Simulation summary

According to r2SCAN with HSE06 band edges, a europium dopant on a lead site (EuPb) in Pb3ZrTi2O9 (space group Pmm2, No. 25) (site 1a at 0 0 0, in the growth that favours it most) has an E_form at the VBM (q = +1) of -1.58 eV and an E_form at the VBM (q = 0) of 0.14 eV.

At the r2SCAN with HSE06 band edges level, a barium vacancy (VBa) in Ba3MgSb2O9 (space group P63/mmc, No. 194) (site 4f at 1/3 2/3 0.09, in the growth that favours it most) shows an E_form at the VBM (q = +2) of 4.48 eV, an E_form at the VBM (q = -1) of 5.09 eV and an E_form at the VBM (q = -2) of 6.23 eV.

At the r2SCAN with HSE06 band edges level, a nitrogen dopant on a carbon site (NC) in Al2CS (space group P-4m2, No. 115) (in the growth that favours it most) shows an E_form at the VBM (q = +1) of -1.08 eV and an E_form at the VBM (q = 0) of 0.07 eV.

According to r2SCAN with HSE06 band edges, Tm on Sr's site in Sr3Sc2O6 (space group I4/mmm) (site 2a at 0 0 0, in the growth that favours it most) has an E_form at the VBM (q = +1) of -3.16 eV and an E_form at the VBM (q = 0) of 0.85 eV.

According to r2SCAN+rVV10 with HSE06 band edges, the gold self-interstitial (Au_i) in La3Au3Bi4 (space group I-43d, No. 220) (in the growth that favours it most) has an E_form at the VBM (q = +1) of 0.23 eV and an E_form at the VBM (q = 0) of 1.00 eV.

At the r2SCAN+rVV10 with HSE06 band edges level, a molybdenum vacancy (VMo) in 3R-MoSeS (space group R3m, No. 160) (in the growth that favours it most) (remark: further charges may be stable) shows an E_form at the VBM (q = -4) of 8.08 eV.

At the r2SCAN with HSE06 band edges level, a nickel dopant on a barium site (NiBa) in NiAs-type BaO (space group P63/mmc, No. 194) (in the growth that favours it most) shows an E_form at the VBM (q = +1) of 0.60 eV, an E_form at the VBM (q = 0) of 1.87 eV, an E_form at the VBM (q = -1) of 4.12 eV and an E_form at the VBM (q = -2) of 7.52 eV.

According to r2SCAN+rVV10 with HSE06 band edges, Cs vacancy in CsPrS2 (space group R-3m) (in the growth that favours it most) (remark: further charges may be stable) has an E_form at the VBM (q = 0) of 1.67 eV and an E_form at the VBM (q = -1) of 2.08 eV.

According to r2SCAN with HSE06 band edges, a samarium dopant on a zinc site (SmZn) in BeZnGe2As4 (space group I-42m, No. 121) (in the growth that favours it most) has an E_form at the VBM (q = +1) of 2.75 eV and an E_form at the VBM (q = 0) of 3.20 eV.

At the r2SCAN with HSE06 band edges level, the sulfur self-interstitial (S_i) in In2S3 (space group I41/amd, No. 141) (in the growth that favours it most) shows an E_form at the VBM (q = +2) of -1.08 eV and an E_form at the VBM (q = 0) of 1.40 eV.

According to r2SCAN+rVV10 with HSE06 band edges, a lithium dopant on a zinc site (LiZn) in CdZnTe2 (space group P3m1, No. 156) (in the growth that favours it most) has an E_form at the VBM (q = 0) of 0.59 eV and an E_form at the VBM (q = -1) of 0.67 eV.

At the r2SCAN+rVV10 with HSE06 band edges level, a neodymium dopant on a calcium site (NdCa) in Ca5MgTe6 (space group C2/m, No. 12) (site 4g at 0 0.33 0, in the growth that favours it most) shows an E_form at the VBM (q = +1) of -1.54 eV, an E_form at the VBM (q = 0) of 0.62 eV and an E_form at the VBM (q = -1) of 3.08 eV.

According to r2SCAN with HSE06 band edges, the aluminum self-interstitial (Al_i) in BaAl4O7 (space group Pnma, No. 62) (in the growth that favours it most) (remark: further charges may be stable) has an E_form at the VBM (q = +3) of -9.91 eV, an E_form at the VBM (q = +2) of -6.18 eV, an E_form at the VBM (q = +1) of -1.79 eV and an E_form at the VBM (q = 0) of 4.21 eV.

At the r2SCAN with HSE06 band edges level, a boron vacancy (VB) in ZnTi(BO3)2 (space group P21/c, No. 14) (in the growth that favours it most) shows an E_form at the VBM (q = +3) of 0.38 eV, an E_form at the VBM (q = +2) of 0.65 eV, an E_form at the VBM (q = +1) of 2.01 eV, an E_form at the VBM (q = 0) of 3.57 eV, an E_form at the VBM (q = -1) of 5.55 eV and an E_form at the VBM (q = -2) of 7.90 eV.

At the r2SCAN with HSE06 band edges level, interstitial O in ε-Bi2O3 (space group Pccn) (in the growth that favours it most) (remark: further charges may be stable) shows an E_form at the VBM (q = +1) of 1.23 eV, an E_form at the VBM (q = 0) of 1.81 eV and an E_form at the VBM (q = -2) of 4.41 eV.

At the r2SCAN with HSE06 band edges level, an interstitial arsenic atom (As_i) in corundum (Al2O3) (in the growth that favours it most) shows an E_form at the VBM (q = +5) of -5.89 eV, an E_form at the VBM (q = 0) of 13.61 eV, an E_form at the VBM (q = -1) of 18.21 eV and an E_form at the VBM (q = -2) of 24.71 eV.

At the r2SCAN with HSE06 band edges level, a strontium vacancy (VSr) in Sr3CaHf4O12 (space group Pm, No. 6) (site 1b at 0.5 0.5 0.44, in the growth that favours it most) shows an E_form at the VBM (q = +2) of 3.24 eV, an E_form at the VBM (q = +1) of 3.54 eV, an E_form at the VBM (q = -1) of 4.89 eV and an E_form at the VBM (q = -2) of 6.08 eV.

According to r2SCAN with HSE06 band edges, a chlorine dopant on an oxygen site (ClO) in BeSeO3·H2O (space group P212121, No. 19) (site 4a at 0.23 0.42 0.14, in the growth that favours it most) has an E_form at the VBM (q = +1) of -0.61 eV, an E_form at the VBM (q = 0) of 3.07 eV and an E_form at the VBM (q = -1) of 6.58 eV.

According to r2SCAN+rVV10 with HSE06 band edges, a titanium vacancy (VTi) in TiGeTe6 (space group C2/m, No. 12) (in the growth that favours it most) (remark: further charges may be stable) has an E_form at the VBM (q = -2) of 1.67 eV and an E_form at the VBM (q = -4) of 2.73 eV.

According to r2SCAN with HSE06 band edges, the magnesium self-interstitial (Mg_i) in Mg6GeO8 (space group Fm-3m, No. 225) (in the growth that favours it most) (remark: further charges may be stable) has an E_form at the VBM (q = +2) of -6.16 eV.

At the r2SCAN+rVV10 with HSE06 band edges level, a zirconium dopant on a lanthanum site (ZrLa) in BaLaAuSeS2 (space group Cmcm, No. 63) (in the growth that favours it most) (remark: further charges may be stable) shows an E_form at the VBM (q = +1) of 0.11 eV, an E_form at the VBM (q = 0) of 1.87 eV and an E_form at the VBM (q = -1) of 4.55 eV.

According to r2SCAN with HSE06 band edges, an arsenic dopant on a silicon site (AsSi) in 15R-SiC (site 3a at 0 0 0.27, in the growth that favours it most) has an E_form at the VBM (q = +1) of 0.10 eV and an E_form at the VBM (q = 0) of 2.90 eV.

At the r2SCAN with HSE06 band edges level, F on Se's site in YAgSe2 (space group P212121) (site 4a at 0.23 0.99 0.53, in the growth that favours it most) shows an E_form at the VBM (q = +1) of 0.66 eV, an E_form at the VBM (q = 0) of 2.19 eV, an E_form at the VBM (q = -1) of 3.06 eV and an E_form at the VBM (q = -2) of 5.17 eV.

At the r2SCAN with HSE06 band edges level, an oxygen vacancy (VO) in Sn7GeO16 (space group Immm, No. 71) (site 8l at 0 0.19 0.38, in the growth that favours it most) shows an E_form at the VBM (q = +2) of -3.10 eV.